Computed values

Task: estimate the HSE06, as a correction to r2SCAN+rVV10 result for the (10-10) surface of 2H-CuAlO2 (space group P63/mmc).
Answer: surface ionisation energy by HSE06 5.99 eV and surface electron affinity by HSE06 at the most stable face 2.47 eV